{"formula": "TeSe2", "sg": "R-3m, no. 166", "case": "2D slab, 2-layer", "xc": "optPBE-vdW", "cleaving energy [J/m2]": 0.34}
{"formula": "GaAlSe3", "sg": "Cmc2_1, no. 36", "case": "2D slab, 3-layer", "xc": "rVV10", "cleaving energy [J/m2]": 0.37}
{"formula": "UB2O6", "sg": "C2, no. 5", "case": "2D slab, 3-layer", "xc": "r²SCAN+D3(BJ)", "cleaving energy [J/m2]": 0.39}
{"formula": "Hf2TiS4Se2", "sg": "C2/m, no. 12", "case": "2D slab, 1L", "xc": "r²SCAN+D3(BJ)", "cleaving energy [J/m2]": 0.35}
{"formula": "Zr4S7Se", "sg": "Cm, no. 8", "case": "2D slab, 3-layer", "xc": "r²SCAN+D3(BJ)", "cleaving energy [J/m2]": 0.39}
{"formula": "MnNi2S6", "sg": "C2/m, no. 12", "case": "2D slab, 1L", "xc": "rVV10", "cleaving energy [J/m2]": 0.42}
{"formula": "GeSeTe", "sg": "P2_1/m, no. 11", "case": "2D slab, 2-layer", "xc": "r²SCAN+rVV10", "cleaving energy [J/m2]": 0.42}
{"formula": "Hf2Se3Te", "sg": "Pm, no. 6", "case": "2D slab, 2-layer", "xc": "r²SCAN+D3(BJ)", "cleaving energy [J/m2]": 0.35}
{"formula": "ZrTi2Sn2Se10", "sg": "C2/m, no. 12", "case": "2D slab, 1L", "xc": "rVV10", "cleaving energy [J/m2]": 0.39}
{"formula": "SnTeS4", "sg": "C2/m, no. 12", "case": "2D slab, 3-layer", "xc": "rVV10", "cleaving energy [J/m2]": 0.38}
{"formula": "GaAlSeS", "sg": "P3m1, no. 156", "case": "2D slab, 2-layer", "xc": "HSE06+D3", "cleaving energy [J/m2]": 0.21}
{"formula": "TaWReS6", "sg": "Cm, no. 8", "case": "2D slab, 3-layer", "xc": "SevenNet-0+D3(BJ) (machine-learned potential)", "cleaving energy [J/m2]": 0.59}
{"formula": "Ge2SeTe", "sg": "Pmc2_1, no. 26", "case": "2D slab, 4-layer", "xc": "rev-vdW-DF2", "remark": "doubtful: the cells may differ in a second way, such as a distortion that only some of them made, so their differences needn't come from the stated change", "cleaving energy [J/m2]": 0.40}
{"formula": "TiPtSe4", "sg": "C2/m", "case": "sheet, 2 layers", "xc": "HSE06+D3", "cleaving energy [J/m2]": 0.33}
{"formula": "LaPtI", "sg": "P-3m1, no. 164", "case": "2D slab, 2-layer", "xc": "rVV10", "cleaving energy [J/m2]": 0.30}
{"formula": "Zr2TiPdTe8", "sg": "Pm", "case": "sheet, 2 layers", "xc": "r²SCAN+rVV10", "cleaving energy [J/m2]": 0.36}
{"formula": "Nb5Se2", "sg": "I4/mmm, no. 139", "case": "2D slab, 1L", "xc": "r²SCAN+D3(BJ)", "cleaving energy [J/m2]": 0.74}